Computed values

At the r2SCAN+rVV10 level, LiBC2O4F2·2H2O in P21/c shows a bulk modulus of 21 GPa. According to r²SCAN, Pb2PO4I in P21/c has a bulk modulus of 28 GPa.